Simulation summary

According to DFT-r2SCAN, CsRb2ScTa2O8 [P-3m1] has a formation energy per atom of -2.88 eV/atom.
At the HSEsol level, elpasolite Cs₂I₆LaNa shows a formation energy per atom of -1.65 eV/atom.
According to r2SCAN+rVV10, As₂SSn [R3m] has a formation energy per atom of -0.20 eV/atom.
At the revPBE level, Mo₂Si₈TaW [Cmm2] (remark: doubtful: it includes the strain energy of another functional's geometry) shows a formation energy per atom of -0.39 eV/atom.